Simulation summary

| Crystal | Symmetry | Theory | max. thickness-shear k² [%] | Highest e31,f under substrate clamping [C/m2] | (e31,f²/ε)_max [GPa] |
|---|---|---|---|---|---|
| Sc₂TiO₅ | Cmc2₁, #36 | r²SCAN | 0.4 | 0.22 | 0.3 |
| CdSe (cadmium(II) selenide) | R3m, #160 | r²SCAN+rVV10 and r²SCAN | 2.9 | 0.31 | 1.1 |
| LiH2PO3 | Pna21 | r²SCAN | 1.9 | 0.20 | 1.0 |
| Ca₄GeS₅ | I4, #79 | r²SCAN | 8.5 | 1.43 | 4.9 |
| Zn₄P₆N₁₂Te | I4̄3m, #217 | r²SCAN | 0.2 | 0.13 | 0.23 |
| La4Cu4O4SeS3 | P4mm | r²SCAN | 0.3 | 0.14 | 0.1 |
| LaNiBi | F4̄3m, #216 | r²SCAN | 1.2 | 0.38 | 0.69 |
| Mg₂CdSeS₂ | Cmc2₁, #36 | r²SCAN+rVV10 and r²SCAN | 7.0 | 0.48 | 3.2 |
| ordered MoSe₁.₅S₀.₅ | P3m1, #156 | r²SCAN+rVV10 and r²SCAN | 0.3 | 0.02 | 0 |
| ZnGaON | Pca2₁, #29 | r²SCAN | 5.0 | 0.92 | 8.7 |
| La₂TeO₆ (lanthanum orthotellurate) | P2₁2₁2₁, #19 | r²SCAN | 0.6 | 0.33 | 0.9 |
| ZnBeS₂ | Pna2₁, #33 | r²SCAN | 0.1 | 0.06 | 0.1 |